formula; symmetry; system; theory; remark; result
KSnGaF6; P312; -; HSE06+BSE; -; "binding energy of the first direct exciton 1.059 eV; photon energy of the first optically allowed exciton resonance 4.197 eV; n_BSE(589 nm) 1.770"
Cu3ScO3; C2221; -; r²SCAN+rVV10; -; "density ρ 5.54 g/cc; decomposition energy ΔEd (compound minus competing phases) 76 meV atom⁻¹; crystal binding energy relative to isolated atoms 5.26 eV/atom"
Mg4Co; Ibam; -; r²SCAN; -; "spontaneous magnetization 0.16 T; degree of spin polarisation at the Fermi energy -3 %"
AgTeO4; P21/c; -; r²SCAN; -; conduction-band effective mass 0.99 m₀
In2NAs; P-4m2; -0.8% (001) biaxial strain; PBEsol+SOC; -; "mean density of states in a window of roughly ±0.2 eV centred on EF 0.197 states/eV per atom; Fermi velocity averaged over the Fermi surface 2.835 10⁵ m/s"
NbO2; I41/a; at 600 K; r²SCAN; -; "Λ_median of heat-carrying phonons 18 nm; median vg (heat carriers) 3.6 km/s; median lifetime of the phonons responsible for heat conduction 3.9 ps"
TlCoSbCl6; P312; -; r²SCAN+U+rVV10; -; "electric field gradient (EFG) Vzz at thallium nuclei -4.60 ×10²¹ V/m²; η of the EFG at Tl 0.00; electric field gradient (EFG) Vzz at cobalt nuclei 8.43 ×10²¹ V/m²; η of the EFG at Co 0.00; Co quadrupolar coupling constant CQ (absolute value) 85.6 MHz; max. NQR freq. (Co) 18.3 MHz"
ZrCuTi metallic glass (atomic ratio Zr:Cu:Ti = 39:33:28); -; -; r²SCAN; a learned potential made the glass; "density ρ 6.567 g/cc; average CN 12.31; mean bond length 2.928 angstrom; formation energy per atom 0.018 eV/atom"
Y3In3TiS8; R-3m; -; r²SCAN+rVV10; without LO-TO splitting; highest phonon wavenumber at q = 0 (without LO–TO splitting) 293 cm-1
CsSCN; Pnma; (100) slab, S-terminated, with CsC beneath, from the bulk band edges; r²SCAN+rVV10; -; surface ionization energy 5.82 eV
TiNb7; P4/mmm; -; SevenNet-l3i5 (machine-learned potential); -; wavenumber of the lowest-lying optical phonon at the Brillouin zone centre (negative if imaginary) 105.7 cm-1
ordered Cd0.5Zn0.5Se; Cm; -; r²SCAN + SOC; -; undoped thermopower S at 900 K with relaxation time inversely proportional to the DOS -701 μV/K